Simulation summary

- monoclinic Cu6Sn5(100) on cubic NaBr(110): r2SCAN+rVV10 shortest nearest-neighbor distance across the interface 2.54 Å, potential step due to the interface dipole 0.99 eV
- Y2NiAl8 (P4/mmm): r²SCAN mean imaginary part of the interband dielectric function from 800 to 2500 nm 23
- Cs2LiScCl6 (R-3m), Li-site vacancy (V_Li), under the most favorable growth conditions for the defect: r2SCAN+rVV10 with HSE06 band edges (remark: further charges may be stable) E_form at the VBM (q = +1) 1.66 eV, E_form at the VBM (q = 0) 1.15 eV, E_form at the VBM (q = -1) 2.58 eV
- Sr3Ni2Sn4 (C2/m): r²SCAN 46 component of the elastic stiffness tensor in Voigt notation -2.8 GPa
- La2EuS4 (I-42d), at 600 kelvin: r²SCAN phonon thermal conductivity in the a direction inside one 100 nm grain 0.90 W/mK, lattice thermal conductivity along the b axis within a single 100 nm grain 0.90 W/mK, phonon thermal conductivity in the c direction inside one 100 nm grain 0.95 W/mK
- ZrS (P4/nmm), Fe on the Zr site (Fe_Zr), sublattice concentration 1/16: SCAN+rVV10 (remark: doubtful: it includes the strain energy of another functional's geometry) substitutional energy 2.00 eV
- Cu3InS4 (Pmn21): r²SCAN Im ε_inter at ħω = 0.5 eV 26, Im ε_inter at ħω = 0.75 eV 22, Im ε_inter at ħω = 1 eV 11, Im ε_inter at ħω = 1.25 eV 3.8, Im ε_inter at ħω = 1.5 eV 1.5, Im ε_inter at ħω = 2 eV 0.64
- Fe3NiSi4 (R3), neutral Ni-on-Fe antisite defect (Ni_Fe), vs. pure elements, 32 atoms/cell: r²SCAN E_f -0.28 eV
- Rh4IrAl5 (P4/mmm): r²SCAN 11 component of the elastic stiffness tensor in Voigt notation 369 GPa, 12 component of the elastic stiffness tensor in Voigt notation 148 GPa, 13 component of the elastic stiffness tensor in Voigt notation 150 GPa, 33 component of the elastic stiffness tensor in Voigt notation 367 GPa, 44 component of the elastic stiffness tensor in Voigt notation 126 GPa, 66 component of the elastic stiffness tensor in Voigt notation 127 GPa
- Mo5P4 (I4/m): r²SCAN cell volume per atom 15.6 A^3/atom
- Y3AlO6 (Cmc21): r²SCAN cell volume per atom 13.0 A^3/atom
- RhOBr (Pmmn): optB86b-vdW cell volume per atom 17.8 A^3/atom